1. La2 Ni1 S5 Ti1 in Cmc2₁, No. 36: r2SCAN cell volume V 727.9 Å³, number of atoms in the cell 36
2. C6H6I2N2O in P-1: r²SCAN+D3(BJ)-ATM cell volume V (Z = 2) 452.2 Å³
3. Li1 Te2 Y1 in I4₁/amd, No. 141: r2SCAN cell volume V (Z = 4) 464.2 Å³
4. RbBiS2 in P21/c: r²SCAN+rVV10 cell volume V (16 atoms) 459.4 Å³, volume per atom 28.71 Å³
5. N2 O3 Ti4 in Immm, No. 71: r2SCAN cell volume V 189.0 Å³, number of formula units Z 2, volume per atom 10.50 Å³
6. Cu1 I6 K2 Lu1 in Fm3̄m, No. 225: PBEsol cell volume V 1499 Å³, number of atoms in the cell 40
7. Ba1 P2 Pt2 Ra1 in P2₁, No. 4: r2SCAN cell volume V 309.6 Å³, number of atoms in the cell 12, volume per atom 25.80 Å³
8. Be1 Ge1 Li2 S4 in I4̄2m, No. 121: r2SCAN cell volume V (16 atoms) 290.1 Å³, volume per atom 18.13 Å³
9. Cu1 Ga1 Se4 Zn2 in I4̄, No. 82: r²SCANh cell volume V 355.5 Å³, number of formula units Z 2
10. BaMg2SeS2 in Immm: r2SCAN cell volume V 290.2 Å³, number of atoms in the cell 12
11. Co1 Cu1 Sn2 in P3̄m1, No. 164: PBEsol cell volume V (Z = 1) 69.05 Å³, volume per atom 17.26 Å³
12. Ge3 Ni1 Pt2 Ti3 in I4̄m2, No. 119: PET-OMat-S (machine-learned potential) cell volume V (18 atoms) 306.5 Å³